Simulation summary

r2SCAN+rVV10 gives C8H8OS (space group P21/c, #14) a formation energy from the elements of -0.07 eV atom⁻¹. PBEsol predicts that Lu4Te3S2O2 (space group C2, #5) has a formation energy from the elements of -1.98 eV atom⁻¹. SevenNet-l3i5+D3(BJ) (machine-learned potential) gives AuRb2Cs2I2Cl (space group P2/m, #10) a formation energy from the elements of -1.44 eV atom⁻¹. PET-OMAD-S (machine-learned potential) predicts that silver mercuric iodide (space group P-42m, #111) has a formation energy from the elements of -0.37 eV atom⁻¹. r2SCAN+rVV10 gives C11H18N2O3S2 (space group P-1, #2) a formation energy from the elements of -0.25 eV atom⁻¹. r2SCAN gives a randomly mixed alloy of Ni3Ge0.5Ga0.5 (space group Pm-3m, #221) a formation energy from the elements of -0.26 eV atom⁻¹. HSE06+D3(BJ) gives GeF2O3S2 (space group P3121) (remark: doubtful: it includes the strain energy of another functional's geometry) a formation energy from the elements of -1.20 eV atom⁻¹. r2SCAN predicts that Tc2Sc (space group I4/mmm, #139) has a formation energy from the elements of -0.24 eV atom⁻¹. r2SCAN gives Pt2Ni4W3 (space group P21/m, #11) a formation energy from the elements of -0.16 eV atom⁻¹. SevenNet-0 (machine-learned potential) predicts that MoRe3Se2Te6 (space group P3m1, #156) (remark: doubtful: it includes the strain energy of another functional's geometry) has a formation energy from the elements of -0.08 eV atom⁻¹. r2SCAN+rVV10 gives CrIn2Te6 (space group P-1, #2) a formation energy from the elements of -0.32 eV atom⁻¹. r2SCAN+U predicts that CoZnBiO5 (space group P21/c, #14) has a formation energy from the elements of -1.14 eV atom⁻¹.